Calculated properties

We ran r²SCAN+rVV10 on Bi5O7F (P-1) and found that its electron affinity of the monolayer is 1.52 eV, its geometric thickness of one layer (without vdW radii) is 7.08 Å, its interlayer distance in the bulk crystal is 8.47 Å and its distance of closest approach between atoms of different layers is 2.97 Å.